formula & symmetry & theory & heat capacity at constant pressure at 300 K by HSE06 [J/(mol K)] \\
\hline
O$_{7}$Si$_{2}$Ti$_{2}$ & C2/m & hybrid HSE06, quasi-harmonic to first order, at constant pressure, with the electrons' part, if any & 182 \\
quaternary Heusler AlCrTiV & - & hybrid HSE06, quasi-harmonic to first order, at constant pressure, with the electrons' part, if any & 90.4 \\